Computed values

Q: What does DFT-PBEsol give for the cobalt nickel platinum silicide Co2NiPt3Si6 (space group Pm)?
A: The volume of the unit cell is 152.9 Å³ and the number of formula units Z is 1.

Q: What does r2SCAN-L give for the lithium ruthenium fluoride LiRuF6 (space group P312)?
A: The unit cell volume (8 atoms) is 92.88 Å³ and the volume per atom is 11.61 Å³.

Q: What does PBE+D3(BJ) give for zinc-blende ZnSe (space group F-43m)?
A: The unit-cell volume (Z = 4) is 181.2 Å³.

Task: estimate the PET-OMat-S (machine-learned potential) result for the Na-Pb compound NaPb (space group Pm-3m).
Answer: volume of the conventional unit cell (2 atoms) 57.42 Å³

Task: estimate the PET-OMAD-S (machine-learned potential) result for ordered Zr0.5Ti0.5Si2 (space group Amm2).
Answer: cell volume V 181.3 Å³ and number of atoms in the cell 12

Q: What does DFT-r2SCAN give for the Mn-Fe-Hg-Al compound Mn3FeHg2Al2 (space group Fmmm) (remark: doubtful)?
A: The cell volume (Z = 4) is 504.2 Å³.

Task: estimate the DFT-r2SCAN result for fluorite-type CoSi2 (space group Fm-3m).
Answer: unit cell volume (Z = 4) 150.0 Å³

Task: estimate the PBE+D3(BJ) result for AgP2SbSe6 (space group C2).
Answer: volume of the unit cell (Z = 2) 499.9 Å³

Q: What does DFT-r2SCAN give for the titanium vanadium cobalt antimonide TiVCo2Sb2 (space group P-4m2)?
A: The unit cell volume is 99.21 Å³ and the number of formula units Z is 1.

Q: What does DFT-r2SCAN give for MgBeH2F2 (space group C2) (remark: doubtful: two programs disagree under PBEsol)?
A: The cell volume (Z = 2) is 177.2 Å³.

Task: estimate the DFT-r2SCAN result for MgIrO4 (space group Cmmm).
Answer: volume of the unit cell (12 atoms) 129.7 Å³

Q: What does DFT-PBEsol give for ZnCdSi2Ge2O10 (space group C2)?
A: The cell volume V is 345.2 Å³ and the number of formula units Z is 2.

Task: estimate the GFN1-xTB (tight binding) result for Al2PAs (space group Pm).
Answer: volume of the unit cell 257.5 Å³ and number of formula units Z 3

Task: estimate the DFT-HSE06 result for the Ba-La-Fe compound BaLa2Fe (space group R3m).
Answer: unit-cell volume (hexagonal axes, Z = 3) 442.9 Å³ and volume per atom 36.91 Å³

Q: What does DFT-HSE06 give for Hf2Cu2GaSiAs2 (space group P-4m2)?
A: The volume of the unit cell (8 atoms) is 129.3 Å³.

Q: What does revPBE give for the hafnium tungsten carbide HfWC (space group P3m1)?
A: The cell volume (Z = 1) is 43.02 Å³.

Q: What does DFT-r2SCAN give for Zn4Si8O17(BO3)2 (space group P1)?
A: The cell volume is 503.6 Å³ and the number of atoms in the cell is 37.

Q: What does WC give for Co4Al3Ge (space group Pmmm)?
A: The cell volume is 91.07 Å³ and the number of formula units Z is 1.

Q: What does DFT-PBEsol give for ordered In0.6Ga0.4Sb0.6As0.4 (space group Imm2)?
A: The conventional cell volume is 590.6 Å³, the number of atoms in the cell is 20 and the volume per atom is 29.53 Å³.

Task: estimate the DFT-HSE06 result for copper germanium telluride (space group Cm).
Answer: conventional cell volume (12 atoms) 324.9 Å³

Q: What does DFT-r2SCAN give for NaCl-type scandium(II) oxide?
A: The conventional cell volume is 87.76 Å³, the number of atoms in the cell is 8 and the volume per atom is 10.97 Å³.

Q: What does DFT-r2SCAN give for antiperovskite Eu3SnO?
A: The unit-cell volume (5 atoms) is 125.3 Å³.

Q: What does DFT (LDA) give for ordered Cd0.5Zn0.5Se (space group P3m1)?
A: The volume of the conventional unit cell (4 atoms) is 99.12 Å³ and the volume per atom is 24.78 Å³.

Q: What does DFT-r2SCAN give for Cu2CdSiTeS3 (space group Cm)?
A: The unit cell volume is 337.4 Å³ and the number of atoms in the cell is 16.